- Ca4Au5Zn3 (Pm): r²SCAN (remark: metallic, and in good metals electrons carry most of the heat) bulk over shear modulus 3.57, longitudinal sound speed 3.31 km/s, transverse sound speed 1.49 km/s, mean sound speed 1.68 km/s, Debye temperature 180 K, minimum lattice thermal conductivity 0.45 W/(m K)
- CsLaNb2O7 (P4/mmm): r²SCAN bulk over shear modulus 1.79, longitudinal sound speed 5.14 km/s, transverse sound speed 2.91 km/s, mean sound speed 3.23 km/s, Debye temperature 384 K, minimum lattice thermal conductivity 0.97 W/(m K)
- BaIrSnGe (P4/nmm, No. 129): r²SCAN (remark: metallic, and in good metals electrons carry most of the heat) bulk over shear modulus 2.04, longitudinal sound speed 3.52 km/s, transverse sound speed 1.91 km/s, mean sound speed 2.14 km/s, Debye temperature 212 K, minimum lattice thermal conductivity 0.45 W/(m K)
- Yb3Cu6Sn5 (Immm, No. 71): r²SCAN (remark: metallic, and in good metals electrons carry most of the heat) bulk over shear modulus 1.90, longitudinal sound speed 3.88 km/s, transverse sound speed 2.16 km/s, mean sound speed 2.41 km/s, Debye temperature 267 K, minimum lattice thermal conductivity 0.63 W/(m K)
- V3Ni4Pt (I4/mmm, No. 139): r²SCAN (remark: metallic, and in good metals electrons carry most of the heat) bulk over shear modulus 2.36, longitudinal sound speed 5.95 km/s, transverse sound speed 3.09 km/s, mean sound speed 3.46 km/s, Debye temperature 450 K, minimum lattice thermal conductivity 1.3 W/(m K)
- Y2NiAu3Ga4 (P-4m2): r²SCAN (remark: metallic, and in good metals electrons carry most of the heat) bulk over shear modulus 3.61, longitudinal sound speed 3.96 km/s, transverse sound speed 1.78 km/s, mean sound speed 2.01 km/s, Debye temperature 225 K, minimum lattice thermal conductivity 0.59 W/(m K)
- CsC2N2I3 (Pmmn): r2SCAN+rVV10 bulk over shear modulus 2.35, longitudinal sound speed 2.10 km/s, transverse sound speed 1.10 km/s, mean sound speed 1.23 km/s, Debye temperature 117 K, minimum lattice thermal conductivity 0.25 W/(m K)
- cubic perovskite LaAlO3: r²SCAN bulk over shear modulus 1.48, longitudinal sound speed 7.86 km/s, transverse sound speed 4.69 km/s, mean sound speed 5.19 km/s, Debye temperature 698 K, minimum lattice thermal conductivity 2.0 W/(m K)
- TbNiZn (P-62m, No. 189): r²SCAN (remark: metallic, and in good metals electrons carry most of the heat) bulk over shear modulus 2.91, longitudinal sound speed 3.94 km/s, transverse sound speed 1.91 km/s, mean sound speed 2.15 km/s, Debye temperature 246 K, minimum lattice thermal conductivity 0.64 W/(m K)
- C8H8EuNO9 (P-1, No. 2): r2SCAN+rVV10 bulk over shear modulus 2.34, longitudinal sound speed 4.18 km/s, transverse sound speed 2.18 km/s, mean sound speed 2.44 km/s, Debye temperature 340 K, minimum lattice thermal conductivity 1.0 W/(m K)
- YScTa2Ge2 (P4mm, No. 99): r²SCAN (remark: metallic, and in good metals electrons carry most of the heat) bulk over shear modulus 2.04, longitudinal sound speed 4.69 km/s, transverse sound speed 2.55 km/s, mean sound speed 2.85 km/s, Debye temperature 312 K, minimum lattice thermal conductivity 0.74 W/(m K)
- Cs2PdSe2 (Immm): r2SCAN+rVV10 bulk over shear modulus 2.91, longitudinal sound speed 2.87 km/s, transverse sound speed 1.39 km/s, mean sound speed 1.56 km/s, Debye temperature 147 K, minimum lattice thermal conductivity 0.31 W/(m K)
- Sc5PdZn4 (P4/mmm, No. 123): r²SCAN (remark: metallic, and in good metals electrons carry most of the heat) bulk over shear modulus 1.82, longitudinal sound speed 5.34 km/s, transverse sound speed 3.01 km/s, mean sound speed 3.35 km/s, Debye temperature 378 K, minimum lattice thermal conductivity 0.91 W/(m K)
- La3Cu3Bi4 (I-43d): r2SCAN+rVV10 bulk over shear modulus 1.49, longitudinal sound speed 3.75 km/s, transverse sound speed 2.23 km/s, mean sound speed 2.47 km/s, Debye temperature 251 K, minimum lattice thermal conductivity 0.53 W/(m K)
- Zr4ZnGa3 (Pmm2, No. 25): r²SCAN (remark: metallic, and in good metals electrons carry most of the heat) bulk over shear modulus 1.73, longitudinal sound speed 5.54 km/s, transverse sound speed 3.17 km/s, mean sound speed 3.52 km/s, Debye temperature 391 K, minimum lattice thermal conductivity 0.92 W/(m K)
- LiZrNiGa (F-43m, No. 216): r²SCAN bulk over shear modulus 1.52, longitudinal sound speed 5.89 km/s, transverse sound speed 3.49 km/s, mean sound speed 3.87 km/s, Debye temperature 477 K, minimum lattice thermal conductivity 1.2 W/(m K)